First-principles data

We ran r2SCAN on YAgSe<sub>2</sub> (yttrium silver selenide) [P2<sub>1</sub>2<sub>1</sub>2<sub>1</sub>, #19] and found that its vibrational entropy (50 K) is 30.0 J/(mol K), its vibrational entropy (100 K) is 72.8 J/(mol K), its vibrational entropy (200 K) is 132.8 J/(mol K), its vibrational entropy (298 K) is 170.8 J/(mol K), its vibrational entropy (600 K) is 239.2 J/(mol K) and its vibrational entropy (1000 K) is 290.0 J/(mol K). When the (110) surface of Ti2FeCoSb2 [I-42d] (8.3 Å film) is calculated with PBEsol+DMFT, the electronic heat capacity coefficient γ is 37.050 mJ/(mol K²).